- a-BiTeOx (Bi:Te = 55:45): r²SCAN+rVV10 (remark: a learned potential made the glass) mass density (ρ) 7.26 g cm⁻³
- Ho8CoCu8Pb7 in Fmm2: r²SCAN calculated density 10.74 g cm⁻³, E_hull (compound itself excluded from the hull) 121 meV/atom, DOS(EF) 0.32 per eV per atom